formula  space group  functional  inversion energy by G0W0 (negative if inverted) [eV]  margin of the class by G0W0 [eV]
trigonal Sb$_3$Te$_2$Se  P-3m1  G0W0 from HSE06 with spin-orbit coupling  -0.41  0.41